DFT results

Task: estimate the r2SCAN result for InRuO₄ (space group P2₁/c).
Answer: frequency of the highest phonon mode 750 cm-1, average phonon wavenumber 365 cm-1, Debye temperature from the mean lattice vibrational frequency 700 K, largest gap in the phonon spectrum 26 cm-1, ZPE 67.9 meV per atom and cV(298 K) 0.405 J/g·K

Task: estimate the r2SCAN+U result for ZnNiPt₂O₆ (space group Cmmm).
Answer: frequency of the highest phonon mode 758 cm-1, highest long-wavelength LO phonon frequency ωLO 755 cm-1, average phonon wavenumber 404 cm-1, Debye temperature from the mean lattice vibrational frequency 775 K, largest gap in the phonon spectrum 0 cm-1 and ZPE 75.1 meV per atom

Task: estimate the r2SCAN result for CaAg2ZnF8 (space group P-1).
Answer: frequency of the highest phonon mode 528 cm-1, highest long-wavelength LO phonon frequency ωLO 528 cm-1, average phonon wavenumber 230 cm-1, Debye temperature from the mean lattice vibrational frequency 441 K, largest gap in the phonon spectrum 0 cm-1 and ZPE 42.7 meV per atom

Task: estimate the r2SCAN result for TaRu₃ (space group I4/mmm).
Answer: frequency of the highest phonon mode 234 cm-1, average phonon wavenumber 152 cm-1, Debye temperature from the mean lattice vibrational frequency 291 K, largest gap in the phonon spectrum 0 cm-1, ZPE 28.2 meV per atom and cV(298 K) 0.196 J/g·K

Task: estimate the r2SCAN result for FeCoAl12 (space group Amm2).
Answer: frequency of the highest phonon mode 463 cm-1, average phonon wavenumber 252 cm-1, Debye temperature from the mean lattice vibrational frequency 483 K, largest gap in the phonon spectrum 0 cm-1, ZPE 46.8 meV per atom and cV(298 K) 0.697 J/g·K

Q: What does r2SCAN give for BaNbF₇ (space group P2₁/m)?
A: The frequency of the highest phonon mode is 671 cm-1, the highest long-wavelength LO phonon frequency ωLO is 671 cm-1, the average phonon wavenumber is 279 cm-1, the Debye temperature from the mean lattice vibrational frequency is 536 K, the largest gap in the phonon spectrum is 39 cm-1 and the ZPE is 52.0 meV per atom.

Task: estimate the r2SCAN+U result for KFeCr₂O₈ (space group C2/m).
Answer: frequency of the highest phonon mode 1038 cm-1

Task: estimate the r2SCAN result for KSrAsO4·8H2O (space group I41md).
Answer: frequency of the highest phonon mode 3589 cm-1, highest long-wavelength LO phonon frequency ωLO 3547 cm-1, average phonon wavenumber 1047 cm-1, Debye temperature from the mean lattice vibrational frequency 2008 K, largest gap in the phonon spectrum 1519 cm-1 and ZPE 194.6 meV per atom